Simulation summary

- AlSe4S2Br3 [P-1]: r2SCAN+D4 volume of the unit cell 646.4 Å³, number of atoms in the cell 20
- Mo3GaC2 [P63/mmc]: HISS unit cell volume 144.4 Å³, number of atoms in the cell 12